Simulation summary

Compound & Space group & Theory & Result \\
\hline
orthorhombic Cu$_2$Au$_8$Al$_3$ & Cmmm, No. 65 & r2SCAN & unit cell volume 445.1 Å³; number of formula units Z 2 \\
KBiP2O7 & Cmcm & r2SCAN & cell volume (44 atoms) 664.4 Å³ \\
rhombohedral Y$_6$FeO$_{12}$ & R$\bar{3}$, No. 148 & MACE-MPA-0 (machine-learned potential) & conventional cell volume (hexagonal axes) 779.0 Å³; number of formula units Z 3; volume per atom 13.67 Å³ \\
ZrNbBSi & R3m & PBE & conventional cell volume (hexagonal axes, Z = 3) 188.4 Å³ \\
cubic TlB$_2$F$_7$ & Pa$\bar{3}$, No. 205 & r2SCAN & unit cell volume (40 atoms) 590.0 Å³ \\
Co2Cu3Al3 & P-6m2 & MACE-MPA-0 (machine-learned potential) & volume of the conventional unit cell 105.5 Å³; number of atoms in the cell 8; volume per atom 13.18 Å³ \\
monoclinic PtSeTe & C2/m, No. 12 & HSE06+D3(BJ) & volume of the unit cell 257.4 Å³; number of atoms in the cell 12 \\
monoclinic Cu$_4$In$_3$Sn$_3$Bi$_2$ & Cm, No. 8 & MACE-MPA-0 (machine-learned potential) & unit cell volume (24 atoms) 570.4 Å³ \\
Sr5CaSn2O2 & I4/mmm & PBEsol & volume of the conventional unit cell 514.8 Å³; number of formula units Z 2 \\
monoclinic WMo$_2$STe$_3$Se$_2$ & Cm, No. 8 & rev-vdW-DF2 & unit cell volume (18 atoms) 414.4 Å³; volume per atom 23.02 Å³ \\
monoclinic InScO$_3$ & C2/m, No. 12 & SevenNet-0 (machine-learned potential) & conventional cell volume 261.3 Å³; number of formula units Z 4; volume per atom 13.06 Å³ \\
monoclinic Ho$_5$CuS$_4$ & C2/m, No. 12 & r2SCAN & cell volume V 421.0 Å³; number of formula units Z 2; volume per atom 21.05 Å³ \\
cubic La$_2$Sn$_2$O$_7$ & Fd$\bar{3}$m, No. 227 & PBEsol & unit cell volume (88 atoms) 1225 Å³; volume per atom 13.92 Å³ \\
ZrMoN2 & Pmma & PBEsol & cell volume V (8 atoms) 86.83 Å³ \\
tetragonal Li$_2$SrCrO$_4$ & I$\bar{4}$2m, No. 121 & PBEsol & unit-cell volume (Z = 2) 184.6 Å³ \\
rhombohedral GeBiSbSe$_4$ & R3m, No. 160 & vdW-DF-C09 & unit cell volume (hexagonal axes) 532.3 Å³; number of atoms in the cell 21; volume per atom 25.35 Å³ \\
monoclinic TaAu$_5$ & P2/m, No. 10 & r2SCAN+D3(BJ)-ATM & conventional cell volume (Z = 1) 104.6 Å³ \\
tetragonal TiPd$_3$ & I4/mmm, No. 139 & EAM (force field) & conventional cell volume (8 atoms) 125.8 Å³; volume per atom 15.72 Å³ \\
monoclinic C$_8$H$_{10}$N$_2$O$_3$ & Cc, No. 9 & r2SCAN+D3(BJ) & volume of the unit cell (Z = 4) 848.5 Å³ \\
LuYAl2O6 & P4/mmm & PBEsol & unit cell volume 97.86 Å³; number of formula units Z 1 \\
triclinic B$_9$C$_2$N$_9$ & P1, No. 1 & rev-vdW-DF2 & unit cell volume (60 atoms) 531.6 Å³; volume per atom 8.860 Å³ \\
YHgGa2Al & F222 & vdW-DF3-opt2 & unit cell volume (Z = 4) 399.9 Å³ \\
NbAlC & P4/nmm & PBEsol & cell volume V 78.32 Å³; number of atoms in the cell 6 \\
double perovskite Sr$_2$CaTeO$_6$ & - & r2SCANh & conventional cell volume 276.8 Å³; number of formula units Z 2; volume per atom 13.84 Å³ \\
rhombohedral Tl$_2$CaGeBr$_6$ & R3, No. 146 & r2SCAN+rVV10 & volume of the unit cell (hexagonal axes, 30 atoms) 984.0 Å³ \\
alpha-CuN$_3$ & - & HSE06+D3 & cell volume V (32 atoms) 421.1 Å³; volume per atom 13.16 Å³ \\
orthorhombic MgZn$_3$O$_4$ & Amm2, No. 38 & MACE-MPA-0 (machine-learned potential) & unit cell volume 206.8 Å³; number of atoms in the cell 16 \\
monoclinic CoCu & C2/m, No. 12 & PBEsol & unit cell volume (Z = 4) 86.87 Å³ \\
tetragonal Li$_{15}$Ca$_5$LaF$_{28}$ & P4mm, No. 99 & r2SCAN & cell volume V 507.1 Å³; number of atoms in the cell 49 \\
rhombohedral C$_2$GeSi & R3m, No. 160 & rev-vdW-DF2 & unit-cell volume (hexagonal axes) 291.5 Å³; number of formula units Z 6 \\
tetragonal CaPtPdGa$_2$ & P4/nmm, No. 129 & PET-OMAD-S (machine-learned potential) & unit cell volume 184.2 Å³; number of formula units Z 2 \\
tetragonal TaRu$_2$Ge & I4/mmm, No. 139 & PBEsol & cell volume (8 atoms) 115.8 Å³; volume per atom 14.48 Å³ \\